DFT results

Q: What does r²SCAN+rVV10 give for UInTl₂Te₄ in P2/m?
A: The ΔE_hull is 58 meV atom⁻¹, the crystal binding energy relative to isolated atoms is 3.52 eV/atom, the total density of states (TDOS) at E_F is 0.28 per eV per atom, the unenhanced Sommerfeld coefficient γ is 5.28 mJ/(mol K²), the mass density is 7.71 g/cm^3 and the formation energy E_f calculated with spin–orbit coupling (SOC) is -0.561 eV/atom.

Q: What does r2SCAN meta-GGA give for Mn3Co2RhAs3 in Amm2?
A: The ΔE_hull is 32 meV atom⁻¹, the crystal binding energy relative to isolated atoms is 4.05 eV/atom, the total density of states (TDOS) at E_F is 0.36 per eV per atom, the unenhanced Sommerfeld coefficient γ is 7.74 mJ/(mol K²) and the mass density is 8.14 g/cm^3.

Task: estimate the PBEsol+DMFT result for an Al₂CoTa(110) slab in P4/mmm (thickness t = 6.0 Å).
Answer: Sommerfeld constant 16.180 mJ/(mol K²)

Task: estimate the r²SCAN+rVV10 result for C45H27EuO6 in P1.
Answer: ΔE_hull 173 meV atom⁻¹, crystal binding energy relative to isolated atoms 5.62 eV/atom, total density of states (TDOS) at E_F 0.13 per eV per atom, unenhanced Sommerfeld coefficient γ 25.3 mJ/(mol K²) and mass density 1.68 g/cm^3

Task: estimate the r²SCAN, harmonic, at constant volume result for V₅P₂N in Pbam (element: V).
Answer: molar heat capacity at constant volume at 298 K (harmonic, r²SCAN) 162.4 J/(mol K)

Task: estimate the r2SCAN meta-GGA result for RuFe₄W in F4̄3m.
Answer: ΔE_hull 144 meV atom⁻¹, crystal binding energy relative to isolated atoms 5.35 eV/atom, total density of states (TDOS) at E_F 1.03 per eV per atom, unenhanced Sommerfeld coefficient γ 14.52 mJ/(mol K²), mass density 11.25 g/cm^3 and formation energy E_f calculated with spin–orbit coupling (SOC) 0.135 eV/atom

Q: What does PBEsol+DMFT give for CrCu5 in P4/mmm (remark: not the ground state)?
A: The Sommerfeld constant is 12.120 mJ/(mol K²).

Task: estimate the r2SCAN meta-GGA result for TlClO₃ (thallous chlorate) in R3m.
Answer: molar heat capacity at constant volume at 50 K 46.5 J/(mol K), molar heat capacity at constant volume at 100 K 66.0 J/(mol K), molar heat capacity at constant volume at 200 K 82.5 J/(mol K), molar heat capacity at constant volume at 298 K 94.5 J/(mol K), molar heat capacity at constant volume at 600 K 113.0 J/(mol K) and molar heat capacity at constant volume at 1000 K 120.0 J/(mol K)

Task: estimate the r2SCAN meta-GGA result for Zr₄N₅ in C2/m.
Answer: ΔE_hull 0.0 meV atom⁻¹, crystal binding energy relative to isolated atoms 7.03 eV/atom, total density of states (TDOS) at E_F 0.22 per eV per atom, unenhanced Sommerfeld coefficient γ 4.68 mJ/(mol K²) and mass density 6.07 g/cm^3

Q: What does r2SCAN meta-GGA give for Zn₂Rh₃Si₂ in R3̄m?
A: The ΔE_hull is 72 meV atom⁻¹, the crystal binding energy relative to isolated atoms is 4.70 eV/atom, the total density of states (TDOS) at E_F is 0.45 per eV per atom, the unenhanced Sommerfeld coefficient γ is 7.42 mJ/(mol K²) and the mass density is 8.37 g/cm^3.

Task: estimate the r2SCAN meta-GGA result for IrRhY₂B₂N₂ in P4̄m2.
Answer: ΔE_hull 0.0 meV atom⁻¹, crystal binding energy relative to isolated atoms 6.64 eV/atom, total density of states (TDOS) at E_F 0.17 per eV per atom, unenhanced Sommerfeld coefficient γ 3.28 mJ/(mol K²), mass density 8.48 g/cm^3 and formation energy E_f calculated with spin–orbit coupling (SOC) -1.297 eV/atom

Q: What does PET-OMAD-S (machine-learned potential) give for HT-TiPtGe in Pnma?
A: The wavenumber of the lowest-lying optical phonon at the Brillouin zone centre (negative if imaginary) is 62.96 cm^-1, the linear CTE α_avg (300 K) is 9.935 ppm/°C, the macroscopic Grüneisen parameter at 300 K is 2.042, the constant-pressure heat capacity (Cp) at 300 K is 71.34 J/(mol K) and the S(298.15 K) is 98.37 J/(mol K).

Task: estimate the r2SCAN meta-GGA result for Ga₃Pd₂Hf₂ in C2/m.
Answer: ΔE_hull 77 meV atom⁻¹, crystal binding energy relative to isolated atoms 4.82 eV/atom, total density of states (TDOS) at E_F 0.33 per eV per atom, unenhanced Sommerfeld coefficient γ 5.39 mJ/(mol K²), mass density 11.09 g/cm^3 and formation energy E_f calculated with spin–orbit coupling (SOC) -0.607 eV/atom

Task: estimate the r2SCAN meta-GGA result for LaAgOS (lanthanum silver oxysulfide) in Cmme.
Answer: wavenumber of the lowest-lying optical phonon at the Brillouin zone centre (negative if imaginary) 21.91 cm^-1, linear CTE α_avg (300 K) 11.77 ppm/°C, macroscopic Grüneisen parameter at 300 K 1.422, constant-pressure heat capacity (Cp) at 300 K 91.44 J/(mol K) and S(298.15 K) 129.04 J/(mol K)

Q: What does PBEsol+DMFT give for SnIn₂Pd₆Sb in Pmm2?
A: The Sommerfeld constant is 11.42 mJ/(mol K²).

Q: What does r²SCAN+rVV10 give for AlAgSiTe₄ in I4̄?
A: The 50 K vibrational entropy is 52.5 J/(mol K), the 100 K vibrational entropy is 119.7 J/(mol K), the 200 K vibrational entropy is 214.2 J/(mol K), the 298 K vibrational entropy is 277.9 J/(mol K), the 600 K vibrational entropy is 395.5 J/(mol K) and the 1000 K vibrational entropy is 483.7 J/(mol K).

Q: What does r2SCAN meta-GGA give for Sn₂In₃PdCa₃ in P6̄2m?
A: The ΔE_hull is 0.0 meV atom⁻¹, the crystal binding energy relative to isolated atoms is 3.36 eV/atom, the total density of states (TDOS) at E_F is 0.27 per eV per atom, the unenhanced Sommerfeld coefficient γ is 5.67 mJ/(mol K²), the mass density is 5.89 g/cm^3 and the formation energy E_f calculated with spin–orbit coupling (SOC) is -0.686 eV/atom.

Task: estimate the r²SCAN+U result for Fe3B7O13Cl in R3c.
Answer: molar heat capacity at constant volume at 50 K 31 J/(mol K), molar heat capacity at constant volume at 100 K 103 J/(mol K), molar heat capacity at constant volume at 200 K 228 J/(mol K), molar heat capacity at constant volume at 298 K 326 J/(mol K), molar heat capacity at constant volume at 600 K 487 J/(mol K) and molar heat capacity at constant volume at 1000 K 552 J/(mol K)

Q: What does r²SCAN, harmonic, at constant volume give for B₂₁O₂₄N₅ in R32 (remark: relaxed again to a c axis 10% shorter than its try's)?
A: The molar heat capacity at constant volume at 298 K (harmonic, r²SCAN) is 585 J/(mol K).

Task: estimate the PBEsol+DMFT result for MoPAs in Cmc21 (-2.25% biaxial strain in the (001) plane).
Answer: Sommerfeld constant 1.287 mJ/(mol K²)

Task: estimate the PBEsol+DMFT result for Ni₂HfAs₂ in I4/mmm.
Answer: Sommerfeld constant 6.245 mJ/(mol K²)

Q: What does r2SCAN meta-GGA give for Pt₂CoZr in I4/mmm?
A: The ΔE_hull is 66 meV atom⁻¹, the crystal binding energy relative to isolated atoms is 6.24 eV/atom, the total density of states (TDOS) at E_F is 0.40 per eV per atom, the unenhanced Sommerfeld coefficient γ is 3.80 mJ/(mol K²), the mass density is 14.42 g/cm^3 and the formation energy E_f calculated with spin–orbit coupling (SOC) is -0.786 eV/atom.

Task: estimate the r2SCAN meta-GGA result for WYN₃ in Ama2.
Answer: 50 K vibrational entropy 8.5 J/(mol K), 100 K vibrational entropy 28.5 J/(mol K), 200 K vibrational entropy 68.5 J/(mol K), 298 K vibrational entropy 101.5 J/(mol K), 600 K vibrational entropy 174.0 J/(mol K) and 1000 K vibrational entropy 234.0 J/(mol K)

Q: What does r²SCAN, harmonic give for Ta₂N (tantalum heminitride) in P3̄1m?
A: The ω_upper/ω_lower of the lowest phonon gap (r2SCAN, 1 for no gap) is 2.17, the phonon zero-point energy computed with the r2SCAN functional is 55.0 meV atom⁻¹ and the S_vib(298 K, r2SCAN) is 75.0 J/(mol K).
When Ta2N (hexagonal) is measured, the standard entropy is 74.5 J/(mol K) (298 K).

Task: estimate the GGA-PBEsol result for Cr₂WTi in Fm3̄m.
Answer: wavenumber of the lowest-lying optical phonon at the Brillouin zone centre (negative if imaginary) 222.2 cm^-1, linear CTE α_avg (300 K) 6.415 ppm/°C, macroscopic Grüneisen parameter at 300 K 1.594, constant-pressure heat capacity (Cp) at 300 K 93.84 J/(mol K) and S(298.15 K) 106.24 J/(mol K)

Q: What does r²SCAN+rVV10 give for SrC (strontium monocarbide) in C2/m?
A: The ΔE_hull is 71 meV atom⁻¹, the crystal binding energy relative to isolated atoms is 4.92 eV/atom, the total density of states (TDOS) at E_F is 0.54 per eV per atom, the unenhanced Sommerfeld coefficient γ is 2.56 mJ/(mol K²) and the mass density is 3.00 g/cm^3.

Q: What does first-order quasi-harmonic phonons in HSE06 (with r²SCAN's k-mesh correction) give for PaNdO₄ in Fd3̄m?
A: The α_L (directional avg., 300 K, HSE06) is 9.8 ppm/°C, the mean α_L (HSE06, 300–1000 K) is 10.9 ppm/°C, the HSE06-calculated mean Grüneisen constant at 300 K is 2.37, the isochoric temperature derivative of pressure at 300 K from the HSE06 hybrid functional is 5.80 MPa/K, the K_R (300 K, HSE06) is 193.8 GPa and the constant-pressure heat capacity C_p at 300 K (HSE06) is 123.6 J/(mol K).

Q: What does r2SCAN meta-GGA give for InPt₃Ca₂Si₄ in P4̄m2?
A: The ΔE_hull is 44 meV atom⁻¹, the crystal binding energy relative to isolated atoms is 5.05 eV/atom, the total density of states (TDOS) at E_F is 0.35 per eV per atom, the unenhanced Sommerfeld coefficient γ is 8.3 mJ/(mol K²), the mass density is 8.12 g/cm^3 and the formation energy E_f calculated with spin–orbit coupling (SOC) is -0.818 eV/atom.

Task: estimate the r2SCAN meta-GGA result for Cr4TiSe8 in P-3m1.
Answer: ΔE_hull 46 meV atom⁻¹, crystal binding energy relative to isolated atoms 3.88 eV/atom, total density of states (TDOS) at E_F 0.15 per eV per atom, unenhanced Sommerfeld coefficient γ 4.4 mJ/(mol K²) and mass density 5.45 g/cm^3

Task: estimate the a learned potential, harmonic, at constant volume, without any electrons' part, on a structure that the potential relaxed and DFT didn't result for Sr4Se3 in R-3m.
Answer: harmonic vibrational heat capacity at T = 298 K using a machine-learning force field (MLFF) 170.1 J/(mol K)

Q: What does PBEsol+DMFT give for RhIrSr in Imma?
A: The Sommerfeld constant is 8.169 mJ/(mol K²).

Task: estimate the r2SCAN meta-GGA result for Mg2Co5InB2 in P4/mbm.
Answer: ΔE_hull 76 meV atom⁻¹, crystal binding energy relative to isolated atoms 4.26 eV/atom, total density of states (TDOS) at E_F 0.46 per eV per atom, unenhanced Sommerfeld coefficient γ 10.8 mJ/(mol K²) and mass density 6.92 g/cm^3